Calculated properties

Calculations on Sc₆MgFe₂ (Immm, #71) with DFT (r2SCAN) yield a states at the Fermi level per eV per atom of its element (Sc 3d) of 1.08 and a states at the Fermi level per eV per atom of its element (Fe 3d) of 0.59.
Calculations on Ba₆InN (C2/m, #12) with r²SCAN+rVV10 yield a states at the Fermi level per eV per atom of its element (Ba 5d) of 0.52, a states at the Fermi level per eV per atom of its element (In 5s) of 0.008, a states at the Fermi level per eV per atom of its element (In 5p) of 0.69 and a states at the Fermi level per eV per atom of its element (N 2p) of 0.059.